First-principles data

At the DFT (r2SCAN) level, CrMg2PuH8 (P-3m1) shows a DOS at the Fermi level (SOC included) of 0.31 per eV per atom.
At the DFT (r2SCAN) level, Cu2Pt8Rh3 (P-1) shows a DOS at the Fermi level (SOC included) of 1.34 per eV per atom and a cohesive energy with SOC of 5.03 eV/atom.